First-principles data

Task: estimate the r2SCAN+rVV10 result for InCd₂NaTe₄ [I-42m].
Answer: zz component of the In electric-field-gradient tensor in its principal axis system -1.35 ×10²¹ V/m², EFG asymmetry parameter η at the In site 0.00, In quadrupolar coupling magnitude 25.2 MHz, highest In NQR frequency 4.20 MHz, zz component of the Te electric-field-gradient tensor in its principal axis system -30.4 ×10²¹ V/m² and EFG asymmetry parameter η at the Te site 0.55

Task: estimate the rev-vdW-DF2 result for Y₄C₂Se [R-3m].
Answer: sliding energy barrier 8.72 meV/Å^2 and barrier height for layer gliding (at the higher-barrier gap where there are two) 8.72 meV/Å^2

Q: What does r2SCAN+rVV10 give for C₁₀H₁₂O₃ [P-1]?
A: The electron effective mass is 4.40 m_0.

Task: estimate the r2SCAN+rVV10 result for In₄HgAs₄Se [R3m] (temp. 300 K).
Answer: κ_lat 2.9 W/m-K, lattice thermal conductivity κ_l in the absence of isotopic disorder 2.9 W/m-K, lattice thermal conductivity at a crystallite size of 100 nm 2.2 W/m-K, lattice contribution to the thermal diffusivity 2.1 mm²/s, C_V/V 1.40 MJ/(m³ K) and heat-capacity-weighted relative anharmonic linewidth (% of phonon frequency) 2.5

Q: What does r2SCAN+rVV10 give for Bi₂Sr₃Ba₃N₂ [P6₃/mmc]?
A: The crystal density is 6.06 g/cm³, the energy relative to competing phases is 11 meV/atom and the energy of cohesion is 3.81 eV per atom.

Task: estimate the r2SCAN meta-GGA result for Rh₂Ag₅F₁₂ [C2/m].
Answer: electron effective mass 7.00 m_0

Q: What does r2SCAN meta-GGA give for SnZn₂Hf₂ [Cmmm]?
A: The interband ε_2 at 3 eV is 16 and the interband ε_2 at 5 eV is 11.

Q: What does r2SCAN+rVV10 give for P63/mmc CaIn2P2(0001) on F-43m GaAs(111)B, fit 2?
A: The work of separation (WoS) is 1.69 J m⁻², the shortest interatomic distance across the interface is 2.56 Å and the interface dipole potential step ΔV is -0.986 eV.

Task: estimate the r2SCAN meta-GGA result for Sn₃InIr₄Sr₂ [P-4m2].
Answer: unscreened Drude plasma energy 3.60 eV, lowest of the three principal unscreened plasma energies 2.80 eV, energy of the lowest-lying plasmon 12.75 eV, Q_LSP (−ε′/ε″) at 633 nm 0.22, solar absorptance of an opaque sample 41 % and VLT (10 nm film) 29 %

Task: estimate the PET-OMAD-S (machine-learned potential) result for Ti₂Ta₂GeSi [P4mm].
Answer: volume 15.6 Å3/atom

Q: What does r2SCAN+rVV10 give for YI₂Cl [C2/m]?
A: The theoretical minimum vertical gap between the valence and conduction bands is 3.25 eV and the theoretical band gap in the presence of spin-orbit coupling is 3.01 eV.

Q: What does r2SCAN+rVV10 with HSE06 band edges give for cubic CsCl(110) with an AlB2-type YbSi₂(11-21) overlayer (remark: this method failed a lab check: a barrier's change between two metals on one substrate)?
A: The E_c − E_F at the interface is 1.85 eV and the E_F − E_v at the interface is 4.74 eV.